crystal & symmetry & functional & result \\
\hline
TaCrP & #189 & DFT (r2SCAN) & states at the Fermi level per eV per atom of its element (Ta 5d) 0.45; states at the Fermi level per eV per atom of its element (Cr 3d) 0.83; states at the Fermi level per eV per atom of its element (P 3p) 0.071 \\
MoNi2Pt & #62 & DFT (r2SCAN) & states at the Fermi level per eV per atom of its element (Mo 4d) 1.16; states at the Fermi level per eV per atom of its element (Ni 3d) 0.59; states at the Fermi level per eV per atom of its element (Pt 5d) 0.39 \\
VGaAl2 & #139 & DFT (r2SCAN) & states at the Fermi level per eV per atom of its element (V 3d) 0.45; states at the Fermi level per eV per atom of its element (Ga 4s) 0.00; states at the Fermi level per eV per atom of its element (Ga 4p) 0.031; states at the Fermi level per eV per atom of its element (Al 3p) 0.012 \\
HoPdAl & #62 & DFT (r2SCAN) & states at the Fermi level per eV per atom of its element (Ho 5d) 0.53; states at the Fermi level per eV per atom of its element (Pd 4d) 0.12; states at the Fermi level per eV per atom of its element (Al 3p) 0.39 \\
Mn5Si3-type Zr5Si3 & #193 & DFT (r2SCAN) & states at the Fermi level per eV per atom of its element (Zr 4d) 0.51; states at the Fermi level per eV per atom of its element (Si 3p) 0.067 \\
La2ZnSi3 & #69 & DFT (r2SCAN) & states at the Fermi level per eV per atom of its element (La 5d) 0.29; states at the Fermi level per eV per atom of its element (La 4f) 0.077; states at the Fermi level per eV per atom of its element (Zn 3d) 0.007; states at the Fermi level per eV per atom of its element (Si 3p) 0.10 \\
Pd7GeAs2 & #139 & DFT (r2SCAN) & states at the Fermi level per eV per atom of its element (Pd 4d) 0.24; states at the Fermi level per eV per atom of its element (Ge 4s) 0.053; states at the Fermi level per eV per atom of its element (Ge 4p) 0.34; states at the Fermi level per eV per atom of its element (As 4s) 0.031; states at the Fermi level per eV per atom of its element (As 4p) 0.42 \\
Yb2FeC4 & #72 & DFT (r2SCAN) & states at the Fermi level per eV per atom of its element (Yb 5d) 0.21; states at the Fermi level per eV per atom of its element (Yb 4f) 1.76; states at the Fermi level per eV per atom of its element (Fe 3d) 0.58; states at the Fermi level per eV per atom of its element (C 2p) 0.15 \\
Pt13Cu3 & #38 & DFT (r2SCAN) & states at the Fermi level per eV per atom of its element (Pt 5d) 1.36; states at the Fermi level per eV per atom of its element (Cu 3d) 0.36 \\
Au4In2SnSb & #69 & DFT (r2SCAN) & states at the Fermi level per eV per atom of its element (Sb 5p) 0.60 \\
Pt6Cu5B & Immm & DFT (r2SCAN) & states at the Fermi level per eV per atom of its element (Pt 5d) 0.50; states at the Fermi level per eV per atom of its element (Cu 3d) 0.24; states at the Fermi level per eV per atom of its element (B 2p) 0.21 \\
BaHg4F12 & Im-3m & DFT (r2SCAN) & states at the Fermi level per eV per atom of its element (Ba 5d) 0.006; states at the Fermi level per eV per atom of its element (Hg 5d) 0.44; states at the Fermi level per eV per atom of its element (F 2p) 0.25 \\
BaNiIrAs2 & #119 & DFT (r2SCAN) & states at the Fermi level per eV per atom of its element (Ba 5d) 0.59; states at the Fermi level per eV per atom of its element (Ni 3d) 0.58; states at the Fermi level per eV per atom of its element (Ir 5d) 0.75; states at the Fermi level per eV per atom of its element (As 4s) 0.034; states at the Fermi level per eV per atom of its element (As 4p) 0.45 \\
ScZrAl & #129 & DFT (r2SCAN) & states at the Fermi level per eV per atom of its element (Sc 3d) 0.81; states at the Fermi level per eV per atom of its element (Zr 4d) 0.74; states at the Fermi level per eV per atom of its element (Al 3p) 0.22 \\
Ta2WBe2 & #127 & DFT (r2SCAN) & states at the Fermi level per eV per atom of its element (Ta 5d) 0.46; states at the Fermi level per eV per atom of its element (W 5d) 0.55 \\
ScMgRh4In2 & P4/mmm & DFT (r2SCAN) & states at the Fermi level per eV per atom of its element (Sc 3d) 0.19; states at the Fermi level per eV per atom of its element (Rh 4d) 0.26; states at the Fermi level per eV per atom of its element (In 5s) 0.030; states at the Fermi level per eV per atom of its element (In 5p) 0.15 \\
Zr2CuIn & #139 & DFT (r2SCAN) & states at the Fermi level per eV per atom of its element (Zr 4d) 1.29; states at the Fermi level per eV per atom of its element (Cu 3d) 0.11; states at the Fermi level per eV per atom of its element (In 5s) 0.026; states at the Fermi level per eV per atom of its element (In 5p) 0.26 \\
Sc6Co2Au & #71 & DFT (r2SCAN) & states at the Fermi level per eV per atom of its element (Sc 3d) 0.81; states at the Fermi level per eV per atom of its element (Co 3d) 0.52; states at the Fermi level per eV per atom of its element (Au 5d) 0.067 \\
GaTi5Se8 & P1 & DFT (r2SCAN) & states at the Fermi level per eV per atom of its element (Ga 4s) 0.010; states at the Fermi level per eV per atom of its element (Ga 4p) 0.11; states at the Fermi level per eV per atom of its element (Ti 3d) 0.80; states at the Fermi level per eV per atom of its element (Se 4p) 0.058 \\
ScNi3CuB & P6/mmm & DFT (r2SCAN) & states at the Fermi level per eV per atom of its element (Sc 3d) 0.69; states at the Fermi level per eV per atom of its element (Ni 3d) 0.35; states at the Fermi level per eV per atom of its element (Cu 3d) 0.15; states at the Fermi level per eV per atom of its element (B 2p) 0.28 \\
BaCaLa & #129 & DFT (r2SCAN) & states at the Fermi level per eV per atom of its element (Ba 5d) 1.13; states at the Fermi level per eV per atom of its element (Ca 3d) 0.46; states at the Fermi level per eV per atom of its element (La 5d) 0.82; states at the Fermi level per eV per atom of its element (La 4f) 0.067 \\
Nb2CrMn & #123 & DFT (r2SCAN) & states at the Fermi level per eV per atom of its element (Nb 4d) 0.25; states at the Fermi level per eV per atom of its element (Cr 3d) 0.63; states at the Fermi level per eV per atom of its element (Mn 3d) 0.46 \\
LiSr3Cd & Cmcm & DFT (r2SCAN) & states at the Fermi level per eV per atom of its element (Sr 4d) 1.20; states at the Fermi level per eV per atom of its element (Cd 4d) 0.007 \\
Mg5Ga2 & #72 & DFT (r2SCAN) & states at the Fermi level per eV per atom of its element (Ga 4s) 0.041; states at the Fermi level per eV per atom of its element (Ga 4p) 0.68 \\
LiCaAlSi2 & #119 & DFT (r2SCAN) & states at the Fermi level per eV per atom of its element (Ca 3d) 0.24; states at the Fermi level per eV per atom of its element (Al 3p) 0.19; states at the Fermi level per eV per atom of its element (Si 3p) 0.18 \\
BaPt2GeBi & #11 & DFT (r2SCAN) & states at the Fermi level per eV per atom of its element (Ba 5d) 0.20; states at the Fermi level per eV per atom of its element (Pt 5d) 0.25; states at the Fermi level per eV per atom of its element (Ge 4s) 0.053; states at the Fermi level per eV per atom of its element (Ge 4p) 0.29; states at the Fermi level per eV per atom of its element (Bi 6s) 0.057; states at the Fermi level per eV per atom of its element (Bi 6p) 0.41 \\
Ni2Pt8Zn & #12 & DFT (r2SCAN) & states at the Fermi level per eV per atom of its element (Ni 3d) 0.94; states at the Fermi level per eV per atom of its element (Pt 5d) 0.81; states at the Fermi level per eV per atom of its element (Zn 3d) 0.011 \\
ThFe5P3 & Pnma & DFT (r2SCAN) & states at the Fermi level per eV per atom of its element (Th 6d) 0.25; states at the Fermi level per eV per atom of its element (Th 5f) 0.24; states at the Fermi level per eV per atom of its element (Fe 3d) 0.62; states at the Fermi level per eV per atom of its element (P 3p) 0.18 \\
Y2Au3Ga5 & Cmc21 & DFT (r2SCAN) & states at the Fermi level per eV per atom of its element (Y 4d) 0.49; states at the Fermi level per eV per atom of its element (Au 5d) 0.066; states at the Fermi level per eV per atom of its element (Ga 4s) 0.047; states at the Fermi level per eV per atom of its element (Ga 4p) 0.25 \\
Sc3IrPd2Al3 & #189 & DFT (r2SCAN) & states at the Fermi level per eV per atom of its element (Sc 3d) 0.90; states at the Fermi level per eV per atom of its element (Ir 5d) 0.26; states at the Fermi level per eV per atom of its element (Pd 4d) 0.14; states at the Fermi level per eV per atom of its element (Al 3p) 0.40 \\
La5Zr3N8 & #166 & DFT (r2SCAN) & states at the Fermi level per eV per atom of its element (La 5d) 0.42; states at the Fermi level per eV per atom of its element (La 4f) 0.077; states at the Fermi level per eV per atom of its element (Zr 4d) 0.29; states at the Fermi level per eV per atom of its element (N 2p) 0.078 \\
Y12Ni6Pb & #204 & DFT (r2SCAN) & states at the Fermi level per eV per atom of its element (Y 4d) 0.84; states at the Fermi level per eV per atom of its element (Ni 3d) 0.43; states at the Fermi level per eV per atom of its element (Pb 6s) 0.015; states at the Fermi level per eV per atom of its element (Pb 6p) 0.38 \\